First-principles data

Task: estimate the r²SCAN+rVV10 result for C₂₂H₂₀N₂O₃ [P1].
Answer: gap slope with pressure -32.8 meV/GPa, theoretical gap slope with log volume 0.39 eV, theoretical least direct gap slope with log volume 0.42 eV and hydrostatic bulk modulus 12.0 GPa

Q: What does DFT-r2SCAN give for InTa₄GeC₂ [P6̄m2]?
A: The energy of formation is -0.5 eV per atom.

Task: estimate the DFT-HSE06 result for Hf₄O (hafnium oxide) [Pm3̄m].
Answer: lowest optical phonon at the zone centre (negative if imaginary) 97.43 cm⁻¹

Task: estimate the DFT-r2SCAN result for Sc₃MgCu₂ intermetallic [P4/mmm].
Answer: superconducting temperature at other mu star (0.10) 1.3 K and superconducting temperature at other mu star (0.16) 0.44 K

Task: estimate the DFT-r2SCAN result for Fᵢ-F_C in 4H-SiC.
Answer: transition level above valence band (+2/+1) 1.82 eV and transition level above valence band (+1/0) 2.25 eV

Q: What does DFT-r2SCAN give for Ba₂CoZn₄ intermetallic [I4/mmm]?
A: The largest spin moment within a sphere is 1.14 μB.

Q: What does r²SCAN+rVV10 shifted to the HSE06 gap give for C₁₈H₁₀Cl₈CuF₄N₂S₂ [P1̄]?
A: The onset of direct absorption at 1 per μm is 4.11 eV, the theoretical onset above band gap is 0.86 eV, the onset of direct absorption at 10 per μm is 4.77 eV, the direct absorption at 589 nm is 0.00 per μm and the efficiency of an ideal solar cell 0.5 μm thick by direct absorption is 0.3 %.

Q: What does DFT-r2SCAN give for AuInS₂ (gold indium sulfide) [R3̄m] (evaluated at temperature T = 600 K)?
A: The frequency below which heat is carried in 100 nm grains (50%) is 46 cm-1 and the frequency below which heat is carried in 100 nm grains (90%) is 132 cm-1.

Q: What does DFT-r2SCAN give for A15 Fe [Pm3̄n]?
A: The energy of formation is 0.1 eV per atom.

Q: What does r²SCAN+rVV10 give for Nb₀.₄₃Ta₀.₃Ti₀.₂₇O₂.₃₆₅ glass (remark: a learned potential made the glass; this method failed its lab check; its conductivities tend to be low)?
A: The Allen-Feldman thermal conductivity at 300 K is 0.763 W/(m K) and the thermal diffusivity at 300 K is 0.346 mm²/s.

Task: estimate the DFT-r2SCAN result for ScTiAl₆ intermetallic [P6̄m2].
Answer: states at the Fermi level per eV per atom of its element (Sc 3d) 0.37, states at the Fermi level per eV per atom of its element (Ti 3d) 1.11 and states at the Fermi level per eV per atom of its element (Al 3p) 0.16

Q: What does r²SCAN+rVV10 give for C₇H₁₃Cl₂N₃OPt [P1̄]?
A: The energy above hull is 158 meV/atom, the cohesive energy is 4.42 eV/atom, the density is 2.57 g/cm³ and the formation energy with spin-orbit coupling is -0.329 eV/atom.

Q: What does DFT-r2SCAN give for PbCrOsO₆ (lead chromium osmium oxide) [P312]?
A: The electrons per atom (filled shells, Pb 6s) is 1.8, the band centre from the valence band top (filled shells, Pb 6s) is -6.19 eV, the electrons per atom (filled shells, Pb 6p) is 0.8, the band centre from the valence band top (filled shells, Pb 6p) is -4.51 eV, the electrons per atom (filled shells, Cr 3d) is 4.0 and the band centre from the valence band top (filled shells, Cr 3d) is -2.75 eV.

Q: What does DFT-r2SCAN give for Sc4N2S3 [C2/m] (at 300 K)?
A: The lattice thermal conductivity is 9.2 W/(m K), the isotopically pure lattice thermal conductivity is 9.2 W/(m K), the lattice thermal conductivity in 100 nm grains is 6.0 W/(m K), the lattice thermal diffusivity is 4.7 mm²/s, the isochoric heat capacity is 1.96 MJ/(m³ K) and the heat capacity weighted anharmonic linewidth percent of frequency is 0.98.

Q: What does DFT-r2SCAN give for TiTaB₂ (titanium tantalum boride) [Amm2]?
A: The superconducting temperature at other mu star (0.10) is 0.19 K and the superconducting temperature at other mu star (0.16) is 0.00 K.

Task: estimate the HSE06 + spin-orbit coupling result for rock-salt AgF [Fm3̄m].
Answer: undoped conductivity over relaxation time (900 K) 0.0084 ×10¹⁸ per Ω m s